{"formula": "InAlS3", "sg": "P63/mmc", "case": "-0.5% uniaxial strain along [11-20]", "xc": "DFT-PBEsol", "lowest optical phonon at the zone centre (negative if imaginary) [cm⁻¹]": -33.74}
{"formula": "ScVNi6", "sg": "P63/mmc", "xc": "r²SCAN, from the Fermi surface", "mean plasma frequency [eV]": 2.28}
{"formula": "Pb2SSe", "sg": "P3m1", "xc": "DFT-r2SCAN", "lattice constant a [Å]": 4.189, "lattice constant c [Å]": 7.669, "density [g/cm³]": 7.486, "mean distance to the nearest neighbour [Å]": 2.898}
{"formula": "NaAlSiO4", "sg": "I-4", "xc": "PBEsol, for one domain at 0 K", "size of the longitudinal piezoelectric coefficient d along c [pC/N]": 0.0}